Simulation summary

Pt$_2$Rh in P$\bar{3}$m1, #164 by DFT (PBE) → unit cell volume (Z = 1) 45.33 Å³, volume per atom 15.11 Å³
Cs$_2$CuRhI$_6$ in Fm$\bar{3}$m, #225 by DFT (r2SCAN) → unit-cell volume (40 atoms) 1427 Å³
β-TaNO in P21/c by hybrid DFT (HSE06) → volume of the conventional unit cell 127.2 Å³, number of formula units Z 4
zinc telluride (ZnTe) in P6$_4$22, #181 by DFT (PBEsol) → unit cell volume 150.9 Å³, number of atoms in the cell 6
BePbAsP in R3m, #160 by DFT (r2SCAN) → cell volume (hexagonal axes, Z = 3) 269.3 Å³, volume per atom 22.44 Å³
ThHgPo$_3$ in Cmcm, #63 by r2SCAN+rVV10 → unit cell volume (20 atoms) 695.8 Å³
WMoSe$_2$S$_2$ in P3m1, #156 by GFN1-xTB (tight binding) → cell volume V 108.6 Å³, number of formula units Z 1, volume per atom 18.11 Å³
ordered W$_{0.125}$Mo$_{0.875}$N in P$\bar{6}$m2, #187 by DFT (r2SCAN) → unit-cell volume 160.2 Å³, number of atoms in the cell 16
MgCr2O6 in C2/m by r2SCAN+U → volume of the conventional unit cell 224.3 Å³, number of atoms in the cell 18
Er₂PbSe₄ in Pnma, no. 62 by r2SCAN+rVV10 → unit cell volume (28 atoms) 750.4 Å³
α-quartz germania in P3$_2$21, #154 by rev-vdW-DF2 → unit cell volume 121.6 Å³, number of atoms in the cell 9, volume per atom 13.51 Å³
Co2MoAl in Fm-3m by DFT (PBEsol) → unit cell volume (Z = 4) 196.7 Å³
Ti$_6$ON$_2$ in P4$_2$/mnm, #136 by DFT (r2SCAN) → volume of the unit cell (18 atoms) 220.3 Å³
ScZr2Mg in I-4m2 by PET-OMAD-S (machine-learned potential) → volume of the conventional unit cell (Z = 2) 175.0 Å³
HgNb$_3$S$_6$ in P$\bar{6}$m2, #187 by DFT (r2SCAN) → unit-cell volume 210.2 Å³, number of formula units Z 1, volume per atom 21.02 Å³
TiS2 in R-3m by r2SCAN+rVV10 → conventional cell volume (hexagonal axes, Z = 3) 190.1 Å³, volume per atom 21.12 Å³